r²SCAN gives ScYC (R3m, no. 160) a cell volume (hexagonal axes, Z = 3) of 183.2 Å³.
MACE-MPA-0 (machine-learned potential) gives LaIr3Rh2 (Cmmm) a cell volume (12 atoms) of 215.7 Å³.
MACE-MPA-0 (machine-learned potential) gives LaAlGe (I41md) a cell volume of 283.5 Å³, a number of formula units Z of 4 and a volume per atom of 23.62 Å³.
r²SCAN gives Zn4Rh4Y3 (Immm, no. 71) a cell volume (22 atoms) of 396.7 Å³.
PBE predicts that NbBi2NaO6 (P4mm, no. 99) has a cell volume (10 atoms) of 150.6 Å³.
r²SCAN predicts that NdAgTi2O6 (R32) has a cell volume (hexagonal axes, 30 atoms) of 344.7 Å³.
PBEsol gives AuAgBa2O4 (C2/m, no. 12) a cell volume (16 atoms) of 278.0 Å³ and a volume per atom of 17.38 Å³.
r²SCAN predicts that NiTi3Si8 (P4/mmm, no. 123) has a cell volume of 184.7 Å³ and a number of atoms in the cell of 12.
PBE gives Si3B4O12 (P1, no. 1) a cell volume (19 atoms) of 523.1 Å³ and a volume per atom of 27.53 Å³.
HSEsol predicts that mercury chromium selenide (HgCr2Se4) (Fd-3m, no. 227) has a cell volume of 1225 Å³ and a number of formula units Z of 8.
r²SCAN predicts that Zn2CdMgTe4 (I-4, no. 82) has a cell volume of 502.7 Å³, a number of atoms in the cell of 16 and a volume per atom of 31.42 Å³.
PBE gives Ag2H2OTe (Pm, no. 6) a cell volume of 111.9 Å³ and a number of atoms in the cell of 6.